cubic ZrO2 by MACE-MPA-0 (machine-learned potential) => volume of the unit cell (12 atoms) 137.2 Å³
Y2ZnAl (P4/mmm) by MS1 => volume of the unit cell (Z = 1) 92.57 Å³, volume per atom 23.14 Å³
C12H10As2Te2 (P1) by HSE06+D3 => volume of the unit cell (26 atoms) 373.3 Å³
Zn2Y3Si (P4/mmm) by GAM => volume of the unit cell 133.1 Å³, number of atoms in the cell 6
SnSSe (I212121) by rSCAN => volume of the unit cell 368.3 Å³, number of atoms in the cell 12, volume per atom 30.70 Å³
Al2SeS (Pmn21) by DFT-PBEsol => volume of the unit cell (8 atoms) 193.9 Å³
Ta3CaPb2O9 (P4/mmm) by DFT-PBEsol => volume of the unit cell 195.1 Å³, number of atoms in the cell 15
Tl2PbHfS4 (C2/c) by r2SCAN+rVV10 => volume of the unit cell 807.7 Å³, number of atoms in the cell 32